DFT results

With HSE06, we obtain for substitutional Sc on the Ga site next to a Ga self-interstitial in α-GaN (remark: Sc_Ga–Ga_i(+1) has rearranged away from the named sites; the host may rearrange around Sc_Ga–Ga_i(-1)) an ε(1+/1-) − Ev of 2.98 eV and an Ec − ε(1+/1-) of 0.22 eV.
Calculations on substitutional Mg on the Tl site in rhombohedral KTlO₂ (R3̄m) with r²SCAN with HSE06 band edges (remark: further charges may be stable) yield an ε(0/1-) − Ev of 0.87 eV and an Ec − ε(0/1-) of 1.21 eV.
Calculations on substitutional Si on the Ga site in monoclinic ordered Sc₀.₁₂₅Ga₀.₈₇₅N (Cm) (Wyckoff position 4b at (0.25, 0.25, 0.5)) with r²SCAN with HSE06 band edges yield an ε(1+/0) − Ev of 3.36 eV and an Ec − ε(1+/0) of 0.03 eV.
With HSE06, we obtain for substitutional As on the Te site in monoclinic TiGeTe₆ (C2/m) (Wyckoff position 4i (0.35, 0, 0.98)) an ε(0/1-) − Ev of 0.00 eV and an Ec − ε(0/1-) of 0.56 eV.
Calculations on substitutional Al on the Zn site in orthorhombic ZnSiN₂ with r²SCAN with HSE06 band edges yield an ε(1+/0) − Ev of 4.80 eV and an Ec − ε(1+/0) of 0.05 eV.
Calculations on substitutional N on the O site in triclinic ordered Hf₀.₇₅Ti₀.₂₅O₂ (P1̄) (Wyckoff position 2i (0.04, 0.03, 0.62)) with r²SCAN with HSE06 band edges (remark: further charges may be stable) yield an ε(3+/1+) − Ev of 1.31 eV, an Ec − ε(3+/1+) of 3.27 eV, an ε(1+/1-) − Ev of 1.55 eV and an Ec − ε(1+/1-) of 3.03 eV.
Calculations on Cr on W's site in Y6WO12 (R-3) with r²SCAN with HSE06 band edges (remark: further charges may be stable) yield an ε(1-/2-) − Ev of 2.11 eV, an Ec − ε(1-/2-) of 2.43 eV, an ε(2-/3-) − Ev of 2.85 eV and an Ec − ε(2-/3-) of 1.69 eV.
Calculations on substitutional F on the O site in monoclinic C₁₁H₁₃ClN₂O₂ (P2₁) (Wyckoff position 2a (0.41, 0.21, 0.93)) with r²SCAN+rVV10 with HSE06 band edges yield an ε(1+/0) − Ev of 1.19 eV, an Ec − ε(1+/0) of 2.98 eV, an ε(0/1-) − Ev of 3.34 eV and an Ec − ε(0/1-) of 0.83 eV.
Calculations on substitutional Cd on the Cu site in chalcopyrite-type CuPN₂ with HSE06 (remark: further charges may be stable) yield an ε(1+/0) − Ev of 3.23 eV and an Ec − ε(1+/0) of 0.05 eV.
With r²SCAN with HSE06 band edges, we obtain for S on F's site in K3Zn2F7 (I4/mmm) (site 4e at 0 0 0.31) (remark: further charges may be stable) an ε(1+/0) − Ev of 1.76 eV, an Ec − ε(1+/0) of 4.87 eV, an ε(0/1-) − Ev of 3.36 eV and an Ec − ε(0/1-) of 3.27 eV.
Calculations on Ge on Cd's site in chalcopyrite CdGeAs2 (I-42d) with r²SCAN+rVV10 with HSE06 band edges (remark: further charges may be stable) yield an ε(2+/1+) − Ev of 0.39 eV and an Ec − ε(2+/1+) of 0.14 eV.
With HSE06, we obtain for substitutional Ni on the Zn site in tetragonal ordered Cd₀.₅Zn₀.₅S (P4̄m2) an ε(0/1-) − Ev of 2.28 eV and an Ec − ε(0/1-) of 0.26 eV.
With r²SCAN+rVV10 with HSE06 band edges, we obtain for the As vacancy in monoclinic Sr₃Si₂As₄ (C2/c) (8f site at (0.24, 0.43, 0.25)) (remark: further charges may be stable) an ε(1+/0) − Ev of 1.47 eV and an Ec − ε(1+/0) of 0.03 eV.
With HSE06, we obtain for substitutional W on the Ta site in orthorhombic CsTaB₂O₆ (Pmn2₁) an ε(1+/0) − Ev of 3.77 eV, an Ec − ε(1+/0) of 1.16 eV, an ε(0/1-) − Ev of 4.10 eV and an Ec − ε(0/1-) of 0.83 eV.
Calculations on Sb on Ge's site in GeSb2Te4 (R3m) with HSE06 yield an ε(1+/0) − Ev of 0.40 eV and an Ec − ε(1+/0) of 0.00 eV.
Calculations on substitutional Al on the Si site next to substitutional O on the N site in β-Si₃N₄ with PBE0 (remark: the host may rearrange around Al_Si–O_N(-2)) yield an ε(0/2-) − Ev of 5.12 eV.